First-principles data

| formula | symmetry | theory | remark | result |
|---|---|---|---|---|
| ordered Zn₀.₂Hg₀.₈S | #119 | Stillinger-Weber (force field) | - | volume of the conventional unit cell 479.1 Å³; number of atoms in the cell 20 |
| Ti7MoN8 | Fm-3m | r²SCAN | - | cell volume V 610.6 Å³; number of atoms in the cell 64; volume per atom 9.540 Å³ |
| Ni-Zn-Cu compound NiZn₂Cu₄ | #160 | GGA-PBEsol | - | cell volume V (hexagonal axes, 21 atoms) 247.3 Å³; volume per atom 11.78 Å³ |
| BaAsF₅ | #57 | r²SCAN | - | volume of the unit cell (Z = 4) 474.3 Å³; volume per atom 16.94 Å³ |
| 2H-GaSb | - | PET-OMat-S (machine-learned potential) | - | volume of the conventional unit cell (4 atoms) 120.1 Å³ |
| Nb-Sn compound NbSn₂ | #139 | GGA-PBEsol | - | unit cell volume (Z = 2) 121.9 Å³ |
| cesium sodium gadolinium phosphide (Cs₂NaGdP₂) | #72 | r²SCAN | - | volume of the conventional unit cell (Z = 4) 822.5 Å³ |
| Ta-Mo-Ga compound TaMoGa | #107 | r²SCAN | - | unit cell volume (6 atoms) 96.98 Å³ |
| ordered K₀.₅Li₀.₅BeF₃ | #4 | r²SCAN+rVV10 | - | volume of the unit cell 474.4 Å³; number of atoms in the cell 40 |
| strontium silver chromium telluride (SrAgCrTe₃) | #11 | PET-OMat-S (machine-learned potential) | - | volume of the unit cell 333.7 Å³; number of formula units Z 2 |
| LaGaGeO₅ | #55 | r²SCAN | - | cell volume (32 atoms) 382.7 Å³ |
| Sc-Mn-Rh compound Sc₂MnRh₃ | #65 | PET-OMat-S (machine-learned potential) | - | cell volume 190.7 Å³; number of atoms in the cell 12 |
| cubic ZnSe | - | SevenNet-l3i5 (machine-learned potential) | - | unit cell volume (Z = 4) 189.1 Å³ |
| YCuPO | #129 | r²SCAN | - | volume of the conventional unit cell 122.2 Å³; number of formula units Z 2 |
| K-Sr-Ir compound KSr₂Ir | #166 | r²SCAN+rVV10 | - | volume of the unit cell (hexagonal axes) 538.1 Å³; number of atoms in the cell 12 |
| magnesium nickel tin antimonide (Mg₂Ni₄SnSb) | #123 | GGA-PBEsol | - | cell volume (8 atoms) 113.0 Å³; volume per atom 14.13 Å³ |
| gallium aluminum phosphide (Ga₃AlP₄) | #156 | r²SCAN | - | unit cell volume 162.7 Å³; number of formula units Z 1 |
| strontium iridium arsenide (SrIrAs) | #198 | r²SCAN | - | unit cell volume 279.8 Å³; number of formula units Z 4 |
| ordered Cd₀.₂₅Mg₀.₇₅S₀.₂₅Se₀.₇₅ | #160 | GGA-PBEsol | - | unit cell volume (hexagonal axes) 616.7 Å³; number of atoms in the cell 24 |
| potassium terbium sulfide (KTbS₂) | #166 | SevenNet-0+D3(BJ) (machine-learned potential) | - | conventional cell volume (hexagonal axes) 305.7 Å³; number of atoms in the cell 12; volume per atom 25.48 Å³ |
| C₃H₁₁N₁₁O₃ | #2 | r²SCAN+rVV10 | - | unit cell volume 500.6 Å³; number of atoms in the cell 56; volume per atom 8.940 Å³ |
| indium ruthenium molybdenum selenide (In₂RuMoSe₆) | #2 | r²SCAN+rVV10 | - | unit cell volume (Z = 2) 487.6 Å³ |
| Sn4CdS3Te2 | R3m | PET-OMat-S (machine-learned potential) | - | conventional cell volume (hexagonal axes) 818.3 Å³; number of formula units Z 3 |
| manganese iron silicide (MnFeSi₈) | #65 | HSE12s | doubtful: the cell isn't fully relaxed | volume of the conventional unit cell 284.4 Å³; number of atoms in the cell 20; volume per atom 14.22 Å³ |